DFT results

## Mg2LaAu4Zn (space group R-3m)
r²SCAN+D3(BJ) results
conventional cell volume (hexagonal axes, 24 atoms): 472.8 Å³
volume per atom: 19.70 Å³

## CsRb2PF6 (space group R3)
CAM-B3LYP results
cell volume (hexagonal axes, Z = 3): 656.0 Å³
volume per atom: 21.87 Å³

## GeV2F12 (space group R-3, no. 148)
r²SCAN+U+rVV10 results
unit cell volume (hexagonal axes, Z = 3): 535.1 Å³

## ScNi4In (space group F-43m)
SCAN results
volume of the conventional unit cell (24 atoms): 315.1 Å³

## CdZn3O4 (space group Pm)
DFT (r2SCAN) results
unit cell volume: 103.4 Å³
number of formula units Z: 1
volume per atom: 12.92 Å³

## scandium chloride ScCl3 (space group R-3, no. 148)
DFT (LDA) results
unit-cell volume (hexagonal axes, Z = 6): 571.0 Å³

## lithium protactinium titanium selenide LiPaTiSe4 (space group Imma, no. 74)
r²SCAN+rVV10 results
cell volume V (Z = 4): 684.3 Å³
volume per atom: 24.44 Å³

## RbICl6 (space group R-3m)
DFT (r2SCAN) results
remark: doubtful: two programs disagree under PBEsol
cell volume (hexagonal axes, Z = 3): 745.8 Å³

## intermetallic Mo3Ni (space group Pm-3n, no. 223)
OFR2 results
unit cell volume (Z = 2): 113.6 Å³

## ZrTa2WC4 (space group C2/m)
hybrid DFT (HSE06) results
cell volume (16 atoms): 178.8 Å³

## indium gallium nitride InGa2N3 (space group I-4m2, no. 119)
GFN1-xTB (tight binding) results
unit cell volume (12 atoms): 170.3 Å³

## rubidium calcium vanadium fluoride Rb2CaVF6 (space group Fm-3m, no. 225)
r²SCAN+U results
volume of the conventional unit cell (40 atoms): 640.4 Å³